Formula	Symmetry	Theory	Result
CsHg3Cl7	C2/m	r2SCAN+rVV10	Bader partial charge averaged over Cs sites 0.87 e; Bader partial charge averaged over Hg sites 0.90 e; Bader partial charge averaged over Cl sites -0.51 e
Zr3Ni8Zn	R3m	r²SCAN	Bader partial charge averaged over Zr sites 1.53 e; Bader partial charge averaged over Ni sites -0.58 e; Bader partial charge averaged over Zn sites 0.03 e
CuNb2Te4	C2/m	r²SCAN	Bader partial charge averaged over Cu sites 0.33 e; Bader partial charge averaged over Nb sites 1.06 e; Bader partial charge averaged over Te sites -0.61 e
RaCuAmS3	Cmcm	r²SCAN	Bader partial charge averaged over Ra sites 1.53 e; Bader partial charge averaged over Cu sites 0.44 e; Bader partial charge averaged over Am sites 1.70 e; Bader partial charge averaged over S sites -1.22 e
SrPu(PO4)2	C2/m	r2SCAN+U	Bader partial charge averaged over Sr sites 1.73 e; Bader partial charge averaged over Pu sites 2.67 e; Bader partial charge averaged over P sites 3.87 e; Bader partial charge averaged over O sites -1.52 e
SrNiIn5	P4/mmm	r²SCAN	Bader partial charge averaged over Sr sites 1.22 e; Bader partial charge averaged over Ni sites -0.52 e; Bader partial charge averaged over In sites -0.14 e
KSr2SbBr8	P2/m	r2SCAN+rVV10	Bader partial charge averaged over K sites 0.84 e; Bader partial charge averaged over Sr sites 1.60 e; Bader partial charge averaged over Sb sites 1.48 e; Bader partial charge averaged over Br sites -0.69 e
Na3Fe(SO4)3	R-3	r2SCAN+U	Bader partial charge averaged over Na sites 0.91 e; Bader partial charge averaged over Fe sites 2.06 e; Bader partial charge averaged over S sites 4.08 e; Bader partial charge averaged over O sites -1.42 e